We ran HSE06 on Ga$_3$Tl$_2$P$_3$S$_3$ in Pm and found that its minimum optical phonon frequency ω$_{min}$ at the Γ point (imaginary modes negative) is 30.68 cm-1.

When p-type carriers in SnLi$_2$TeO$_6$ in Pnn2 is calculated with HSE06 with spin–orbit coupling, the Seebeck coefficient (1e+18 cm⁻³ doping, 600 K) is 741 uV/K, the Seebeck coefficient (1e+19 cm⁻³ doping, 600 K) is 543 uV/K, the Seebeck coefficient (1e+20 cm⁻³ doping, 600 K) is 346 uV/K and the Seebeck coefficient (1e+21 cm⁻³ doping, 600 K) is 160 uV/K.